Simulation summary

We ran r2SCAN on Mn3Co4Al (I4/mmm) and found that its unit cell volume (16 atoms) is 182.2 Å³ and its volume per atom is 11.39 Å³.

When Ca2Ti5O9 (P-1) is calculated with r²SCAN+U, the unit cell volume (Z = 2) is 352.6 Å³.

When ordered CoNiGe0.5Si1.5 (Pm) is calculated with GFN1-xTB (tight binding), the unit cell volume (8 atoms) is 103.6 Å³.

When Rb2VI5Br (Fmm2) is calculated with r²SCAN+U+rVV10, the unit cell volume (Z = 4) is 1353 Å³.

When CuCoIn2Se5 (P-3) is calculated with r²SCAN+rVV10, the unit cell volume is 863.3 Å³ and the number of formula units Z is 4.

When Cu2ZnSnS4 (CZTS) (Pmn21) is calculated with HSE06, the unit cell volume (16 atoms) is 323.5 Å³ and the volume per atom is 20.22 Å³.

When 1T-tantalum carbosulfide is calculated with r2SCAN, the unit cell volume (Z = 1) is 83.10 Å³ and the volume per atom is 16.62 Å³.

When PtO2 (platinum dioxide) (Cmce) is calculated with rev-vdW-DF2, the unit cell volume (Z = 4) is 147.7 Å³.

We ran r²SCAN+rVV10 on NaSnPS (I212121) and found that its unit cell volume is 414.2 Å³, its number of atoms in the cell is 16 and its volume per atom is 25.89 Å³.

We ran r²SCAN+rVV10 on rock-salt neodymium monotelluride and found that its unit cell volume is 254.8 Å³ and its number of formula units Z is 4.

When ScTe3 (P21/m) is calculated with r²SCAN+rVV10, the unit cell volume is 239.2 Å³ and the number of formula units Z is 2.

We ran SevenNet-l3i5 (machine-learned potential) on TiMo7 (Cmmm) and found that its unit cell volume (16 atoms) is 255.2 Å³.